Simulation summary

1. pyrite-type nickel diarsenide: DFT (r2SCAN) bulk elastic modulus 127 GPa
2. monoclinic Li2CdTi6C3 (Cm, No. 8): PET-OMat-S (machine-learned potential) bulk elastic modulus 80 GPa
3. rhombohedral Ti4C3P (R-3m, No. 166): DFT (r2SCAN) bulk elastic modulus 221 GPa
4. rock-salt RbCl (Fm-3m): MS2 bulk elastic modulus 17 GPa [experiment: bulk modulus = 16.21 GPa (rock salt, single crystal, 295 K, adiabatic, ultrasonic pulse)]
5. orthorhombic Mn3FeIr2 (Amm2, No. 38): DFT (r2SCAN) bulk elastic modulus 166 GPa
6. LaAu4Sb (F-43m): PET-OMat-S (machine-learned potential) bulk elastic modulus 95 GPa
7. triclinic PbCuF6 (P-1, No. 2): DFT (r2SCAN) bulk elastic modulus 25 GPa
8. Y3Ge5 (Fdd2): DFT (r2SCAN) bulk elastic modulus 78 GPa
9. orthorhombic LiSiNO (Pmmn, No. 59): DFT-PBEsol bulk elastic modulus 171 GPa
10. trigonal Ti4In2CO (P-3m1, No. 164): PET-OMat-S (machine-learned potential) bulk elastic modulus 118 GPa
11. tetragonal MoCoGa (I4mm, No. 107): DFT-PBEsol bulk elastic modulus 221 GPa
12. cubic Mn8N (Fm-3m, No. 225): MACE-MPA-0 (machine-learned potential) bulk elastic modulus 157 GPa